V3MoRu2 (Cmmm, orthorhombic)
functional: r²SCAN
calculated electronic band gap: 0.00 eV

YLuAl2O6 (P-3m1, trigonal), uniaxial strain ε = +1% along [1-100]
functional: HSE06
calculated direct band gap: 5.670 eV